DFT results

Task: estimate the PBEsol+DMFT at 600 K result for trigonal Mg2MnO3 (space group P-3m1) (double counting: following, kelvin: 600).
Answer: percentage of magnetic-ion-derived states at the poorer edge of the DMFT gap Eg, reported as 0 if Eg is zero or set by a wide band 0.0 %

Q: What does PBEsol+DMFT at 600 K with a fixed double counting give for tetragonal BaNi2As2 (space group I4/mmm)?
A: The percentage of magnetic-ion-derived states at the poorer edge of the DMFT gap Eg, reported as 0 if Eg is zero or set by a wide band is 0.0 %.

Q: What does PBEsol+DMFT at 600 K give for cubic Mn7O8(AsO4) (space group F-43m) (double counting: following, kelvin: 600)?
A: The percentage of magnetic-ion-derived states at the poorer edge of the DMFT gap Eg, reported as 0 if Eg is zero or set by a wide band is 0.0 % and the DMFT lasting moment m averaged over the Mn sites is 4.2 Bohr magnetons.

Q: What does PBEsol+DMFT at 600 K with a fixed double counting give for rhombohedral ThCoNi4 (space group R-3m) (double counting: fixed, kelvin: 600)?
A: The percentage of magnetic-ion-derived states at the poorer edge of the DMFT gap Eg, reported as 0 if Eg is zero or set by a wide band is 0.0 %.

Task: estimate the PBEsol+DMFT at 600 K with a fixed double counting result for tetragonal ThMnCoP2 (space group I4/mmm) (double counting: fixed, kelvin: 600).
Answer: percentage of magnetic-ion-derived states at the poorer edge of the DMFT gap Eg, reported as 0 if Eg is zero or set by a wide band 0.0 %

Task: estimate the PBEsol+DMFT at 600 K result for perovskite-type CdVO3 (double counting: following, kelvin: 600).
Answer: percentage of magnetic-ion-derived states at the poorer edge of the DMFT gap Eg, reported as 0 if Eg is zero or set by a wide band 0.0 %

Q: What does PBEsol+DMFT at 600 K with J = 0.89 eV and a fixed double counting give for hexagonal NbMnSi (space group P-62m) (j: 0.89, double counting: fixed, kelvin: 600)?
A: The percentage of magnetic-ion-derived states at the poorer edge of the DMFT gap Eg, reported as 0 if Eg is zero or set by a wide band is 0.0 %.

Task: estimate the PBEsol+DMFT at 600 K result for NaPdO2 (space group C2/m) (double counting: following, kelvin: 600).
Answer: percentage of magnetic-ion-derived states at the poorer edge of the DMFT gap Eg, reported as 0 if Eg is zero or set by a wide band 52 %

Task: estimate the PBEsol+DMFT at 600 K with a fixed double counting result for Heusler Ru2FeSn (double counting: fixed, kelvin: 600).
Answer: percentage of magnetic-ion-derived states at the poorer edge of the DMFT gap Eg, reported as 0 if Eg is zero or set by a wide band 0.0 %

Q: What does PBEsol+DMFT at 600 K with a fixed double counting give for Co2TiSi (space group Fm-3m) (double counting: fixed, kelvin: 600)?
A: The percentage of magnetic-ion-derived states at the poorer edge of the DMFT gap Eg, reported as 0 if Eg is zero or set by a wide band is 0.0 %.

Q: What does PBEsol+DMFT at 600 K give for monoclinic NaMnF4 (space group C2/c) (double counting: following, kelvin: 600)?
A: The percentage of magnetic-ion-derived states at the poorer edge of the DMFT gap Eg, reported as 0 if Eg is zero or set by a wide band is 78 %.

Q: What does PBEsol+DMFT at 600 K with a fixed double counting give for tetragonal Ti2Bi (space group I4/mmm) (double counting: fixed, kelvin: 600)?
A: The percentage of magnetic-ion-derived states at the poorer edge of the DMFT gap Eg, reported as 0 if Eg is zero or set by a wide band is 0.0 %.

Q: What does PBEsol+DMFT at 600 K with J = 0.1 eV give for orthorhombic K2MnO4 (dipotassium manganate) (space group Pnma) (j: 0.1, double counting: following, kelvin: 600)?
A: The percentage of magnetic-ion-derived states at the poorer edge of the DMFT gap Eg, reported as 0 if Eg is zero or set by a wide band is 0.0 %.

Q: What does PBEsol+DMFT at 600 K with U = 6 eV give for rhombohedral LaTiO3 (lanthanum titanium trioxide) (space group R-3c) (u: 6.0, double counting: following, kelvin: 600)?
A: The percentage of magnetic-ion-derived states at the poorer edge of the DMFT gap Eg, reported as 0 if Eg is zero or set by a wide band is 0.0 %.

Task: estimate the PBEsol+DMFT at 600 K with a fixed double counting result for tetragonal NiPdH2 (space group P4/mmm) (double counting: fixed, kelvin: 600).
Answer: percentage of magnetic-ion-derived states at the poorer edge of the DMFT gap Eg, reported as 0 if Eg is zero or set by a wide band 0.0 %

Q: What does PBEsol+DMFT at 600 K give for clinopyroxene SrCoGe2O6?
A: The percentage of magnetic-ion-derived states at the poorer edge of the DMFT gap Eg, reported as 0 if Eg is zero or set by a wide band is 6 % and the DMFT lasting moment m averaged over the Co sites is 2.9 Bohr magnetons.

Q: What does PBEsol+DMFT at 600 K with U = 8.1 eV give for NaCoSeCl (space group P4/nmm) (u: 8.1, double counting: following, kelvin: 600)?
A: The percentage of magnetic-ion-derived states at the poorer edge of the DMFT gap Eg, reported as 0 if Eg is zero or set by a wide band is 0.0 %.

Q: What does PBEsol+DMFT at 600 K with a fixed double counting give for TiNi8 (space group I4/mmm) (double counting: fixed, kelvin: 600)?
A: The percentage of magnetic-ion-derived states at the poorer edge of the DMFT gap Eg, reported as 0 if Eg is zero or set by a wide band is 0.0 %.

Task: estimate the PBEsol+DMFT at 600 K with a fixed double counting result for MgCoNi (space group Imma) (double counting: fixed, kelvin: 600).
Answer: percentage of magnetic-ion-derived states at the poorer edge of the DMFT gap Eg, reported as 0 if Eg is zero or set by a wide band 0.0 %

Task: estimate the PBEsol+DMFT at 600 K result for orthorhombic La2MnO4 (space group Cmce) (double counting: following, kelvin: 600).
Answer: percentage of magnetic-ion-derived states at the poorer edge of the DMFT gap Eg, reported as 0 if Eg is zero or set by a wide band 0.0 % and DMFT lasting moment m averaged over the Mn sites 4.8 Bohr magnetons

Q: What does PBEsol+DMFT at 600 K with no U on the anions give for orthorhombic SrRuO3 (monostrontium ruthenate) (space group Imma) (double counting: following, kelvin: 600)?
A: The percentage of magnetic-ion-derived states at the poorer edge of the DMFT gap Eg, reported as 0 if Eg is zero or set by a wide band is 0.0 %.

Q: What does PBEsol+DMFT at 600 K with U = 7.3 eV and a fixed double counting give for Ni3Cu (space group R-3m) (u: 7.3, double counting: fixed, kelvin: 600)?
A: The percentage of magnetic-ion-derived states at the poorer edge of the DMFT gap Eg, reported as 0 if Eg is zero or set by a wide band is 0.0 %.

Task: estimate the PBEsol+DMFT at 600 K with a fixed double counting result for trigonal Ni2H (space group P-3m1) (double counting: fixed, kelvin: 600).
Answer: percentage of magnetic-ion-derived states at the poorer edge of the DMFT gap Eg, reported as 0 if Eg is zero or set by a wide band 0.0 %

Q: What does PBEsol+DMFT at 600 K give for LTO lanthanum copper oxide (double counting: following, kelvin: 600)?
A: The percentage of magnetic-ion-derived states at the poorer edge of the DMFT gap Eg, reported as 0 if Eg is zero or set by a wide band is 70 %.